Simulation summary

- TlAlCl4 (thallium tetrachloroaluminate) (Pnma): r2SCAN+rVV10 hole mass (along a) 1.2 m_e, hole mass (along c) 3.6 m_e, hole mass (along b) 7.5 m_e
- InAl3P4 (P-43m), carriers: holes: PBEsol, with HSE06's band energies hole mobility from full matrix elements, along the best axis 92 cm²/(V s), weighted hole mobility, the mobility times the density-of-states mass to the power 3/2 180 cm²/(V s), momentum relaxation time of holes 39 fs, size of the Seebeck coefficient with 10¹⁸ holes per cm³, by that model 510 μV/K, acoustic phonons' share of the holes' resistance, to the nearest 5% 25 %, holes' density-of-states mass on HSE06's bands 1.55 mₑ
- BrI2K2Na (Immm): DFT (r2SCAN) (remark: doubtful) hole mass (harmonic mean over directions) 1.931 m_e
- F-43m InSb(110) on P-3m1 ZrSe2(0001): r2SCAN+rVV10 work of separation 0.223 J/m², shortest distance across 3.27 Å, interface dipole -0.512 eV
- ZrMo2O8 (zirconium molybdate) (C2/m), n-type conduction: r2SCAN + SOC highest power factor over relaxation time (300 K) 8.3 ×10¹⁰ W/(m K² s), highest power factor over relaxation time (600 K) 26 ×10¹⁰ W/(m K² s), highest power factor over relaxation time (900 K) 40 ×10¹⁰ W/(m K² s)
- MnO8P2Sr (P-1): r2SCAN+U field gradient Vzz (Sr) -3.14 ×10²¹ V/m², field gradient's asymmetry (Sr) 0.86, quadrupole coupling size (Sr) 23.2 MHz, highest NQR line (Sr) 3.62 MHz, field gradient Vzz (Mn) 5.55 ×10²¹ V/m², field gradient's asymmetry (Mn) 0.92
- TbBr (terbium monobromide) (R-3m): r2SCAN+rVV10 mean Bader charge (Tb) 0.73 e, mean Bader charge (Br) -0.73 e
- beta-tantalum oxynitride, V_N: r2SCAN with HSE06 band edges (remark: further charges may be stable) emission width at 300 K (hole capture at charge +1) 0.46 eV